Calculated properties

| formula | symmetry | theory | theoretical density [g/cm3] | energy relative to the most stable decomposition products [meV atom⁻¹] |
|---|---|---|---|---|
| Mg<sub>2</sub>MnO<sub>3</sub> | P-3m1 | r2SCAN+U | 4.26 | 14 |